DFT results

Task: estimate the GAM result for lithium arsenate (Li3AsO4) in I-42m (remark: doubtful).
Answer: hole effective mass (harmonic mean over directions) 9.136 m_e

Q: What does rev-vdW-DF2 give for ZrMo2O8 in C2/m (+0.8% uniaxial strain along [001])?
A: The hole effective mass (harmonic mean over directions) is 2.581 m_e, the elastic strain energy is -0.153 meV per atom and the uniaxial stress σ (positive in tension) is 0.055 GPa.

Q: What does GFN1-xTB (tight binding) give for Ag2MgI4 in P-42m?
A: The hole effective mass (harmonic mean over directions) is 0.920 m_e, the G_VRH is 6.67 GPa, the polycrystalline Young's modulus (Hill) is 17.47 GPa, the elastic stiffness constant C11 is 20.52 GPa and the elastic stiffness constant C12 is 11.48 GPa.

Q: What does r2SCAN give for Rb2K2CdSb2 in R-3m?
A: The hole effective mass (harmonic mean over directions) is 1.486 m_e.

Task: estimate the r2SCAN result for Ni4SnSiO8 in F-43m (remark: doubtful).
Answer: hole effective mass (harmonic mean over directions) 1.757 m_e

Q: What does r2SCAN+rVV10 give for C2H12F6N6Ti in C2/m (remark: doubtful)?
A: The hole effective mass (harmonic mean over directions) is 2.194 m_e.

Q: What does rSCAN give for LiAuS in Cmcm (remark: doubtful)?
A: The hole effective mass (harmonic mean over directions) is 0.568 m_e.

Task: estimate the PBEsol result for RbInI4O12 in C2 (+1% biaxial strain in the (001) plane) (remark: doubtful).
Answer: hole effective mass (harmonic mean over directions) 2.391 m_e

Q: What does rev-vdW-DF2 give for C4H8N10S8 in P-1 (remark: doubtful)?
A: The hole effective mass (harmonic mean over directions) is 2.582 m_e.

Q: What does HLE17 give for Pb2Cu2ZnO2S2 in I4/mmm?
A: The hole effective mass (harmonic mean over directions) is 0.880 m_e.

Task: estimate the rVV10 result for In3GaTe10 in Cm (remark: doubtful).
Answer: hole effective mass (harmonic mean over directions) 0.411 m_e

Task: estimate the r2SCAN result for CsNbS3 in Amm2 (remark: doubtful: it relaxed to a cell whose proportions differ from the given one's by over 8%).
Answer: hole effective mass (harmonic mean over directions) 1.086 m_e, G_VRH 8.65 GPa, polycrystalline Young's modulus (Hill) 22.64 GPa, ν_H 0.309 and longitudinal wave speed c_L in a polycrystal 2.977 km/s

Task: estimate the r2SCAN+D3(BJ)-ATM result for lithium magnesium borate (LiMgBO3) in P-1.
Answer: hole effective mass (harmonic mean over directions) 2.408 m_e

Q: What does GLLB-SC give for indium monoxide (InO) in P41212?
A: The hole effective mass (harmonic mean over directions) is 4.706 m_e.

Task: estimate the rev-vdW-DF2 result for W3MoSe4Te4 in Cm (remark: doubtful).
Answer: hole effective mass (harmonic mean over directions) 1.310 m_e

Q: What does rev-vdW-DF2 give for Y4Bi2Se9 in P-1 (in the Bi2Sb4Se9 lattice)?
A: The hole effective mass (harmonic mean over directions) is 0.655 m_e.